{"formula": "Cs₂PaBr₅Cl", "sg": "#107", "xc": "r2SCAN+rVV10 shifted to the HSE06 gap", "refractive index in the long-wavelength limit": 1.74, "optical permittivity ε_opt": 3.03, "n at 589 nm": 1.77, "static electronic birefringence": 0.011, "birefringence at 589 nm": 0.012, "Abbe number V_d": 41}
{"formula": "(010) CuAlTeSe surface", "sg": "#9", "case": "terminated by Cu over AlTeSe, from the bulk band edges", "xc": "DFT-r2SCAN", "surface ionisation energy [eV]": 5.21}
{"formula": "Ti2Co3Ni2Al3", "sg": "P4mm", "case": "on the lattice of Ti2Ru3Ni2Al3", "xc": "DFT-PBEsol", "calculated band gap [eV]": 0.00}
{"formula": "Nb2WMo", "sg": "Fm-3m", "xc": "DFT (LDA)", "density of states N(E) averaged over approximately E_F ± 0.2 eV [states/eV per atom]": 0.592, "⟨v_F⟩ [10⁵ m/s]": 8.109}